formula	symmetry	case	theory	κ_L at 100 nm grain size [W/m-K]	isochoric volumetric heat capacity [MJ/(m³ K)]
As3 Cs1 O12 Zr2	R-3c	for T = 300 K	r²SCAN	1.3	1.86